With PBEsol with spin–orbit coupling, we obtain for tetragonal TaMoN (space group P4/nmm) a phonon energy ħω below which 50% of the resistivity ρ(77 K) arises of 15 meV.
Calculations on hexagonal NaPt₃B (space group P6/mmm) with PBEsol with spin–orbit coupling yield a phonon energy ħω below which 50% of the resistivity ρ(77 K) arises of 10 meV.
Calculations on cubic SrBe₁₃ (space group Fm-3c) with r2SCAN yield a phonon energy ħω below which 50% of the resistivity ρ(77 K) arises of 20 meV.
Calculations on PrPtSn (space group Pnma) with r2SCAN yield a phonon energy ħω below which 50% of the resistivity ρ(77 K) arises of 8.8 meV.
With r2SCAN, we obtain for orthorhombic Ir₂Si (space group Pnma) a phonon energy ħω below which 50% of the resistivity ρ(77 K) arises of 13 meV.